Calculations on MoZrS4 in P-6m2, no. 187 with LDA yield a unit cell volume of 112.7 Å³ and a number of formula units Z of 1.